Simulation summary

Within DFT (PBE), Li2BaBi2 (I4/mmm, #139) is found to have a volumetric mass density of 6.60 g/cm3, a signed distance to the hull of all other phases (positive above) of -27 meV per atom, an E_coh of 2.74 eV/atom and a DOS(E_F) of 0.38 per eV per atom. Within DFT (PBEsol), Ta4Ru3B3 (P63mc, #186) is found to have a volumetric mass density of 13.75 g/cm3 and a DOS(E_F) of 0.64 per eV per atom. Within DFT (r2SCAN), EuNi4Cu (P-6m2, #187) is found to have a volumetric mass density of 8.97 g/cm3, a signed distance to the hull of all other phases (positive above) of 2 meV per atom, an E_coh of 4.24 eV/atom and a DOS(E_F) of 1.20 per eV per atom. Tm2NiPd3Pb2 (Pn-3m) was studied in DFT (PBEsol), where its volumetric mass density equals 12.71 g/cm3 and its DOS(E_F) equals 0.50 per eV per atom. Ba3AlAs3 (Cmce) was studied in DFT (r2SCAN), where its volumetric mass density equals 4.78 g/cm3, its signed distance to the hull of all other phases (positive above) equals -46 meV per atom and its E_coh equals 3.90 eV/atom. Measurements on it find a density of 4.87 g/cm³ (orthorhombic, 200 K, from X-ray cell). Within DFT (r2SCAN), AgSeS (P2/m, #10) is found to have a volumetric mass density of 5.52 g/cm3, a signed distance to the hull of all other phases (positive above) of 15 meV per atom, an E_coh of 2.85 eV/atom and a DOS(E_F) of 0.44 per eV per atom. 3R-NbS2 (R3m) was studied in optB86b-vdW, where its volumetric mass density equals 4.50 g/cm3, its signed distance to the hull of all other phases (positive above) equals 6 meV per atom and its DOS(E_F) equals 0.93 per eV per atom. In experiments on it, the density is 4.4 g/cm³ (rhombohedral, 298 K). Within DFT (r2SCAN), V2O2(OH)3 (Cm, #8) is found to have a volumetric mass density of 3.55 g/cm3 and an E_coh of 5.00 eV/atom. Experimentally, V2O2(OH)3 (haggite, C2/m) has a density of 3.53 g/cm³.